1. Na4CO4 in I-42m, #121: DFT-PBE cell volume 267.7 Å³, number of atoms in the cell 18
2. CSi4 in R3m, #160: DFT-PBEsol cell volume (hexagonal axes) 470.8 Å³, number of formula units Z 6
3. YCuGe in P63/mmc: DFT-r2SCAN conventional cell volume 114.7 Å³, number of formula units Z 2
4. SnCoWTa in I4/mmm, #139: DFT-r2SCAN volume of the unit cell 274.9 Å³, number of formula units Z 4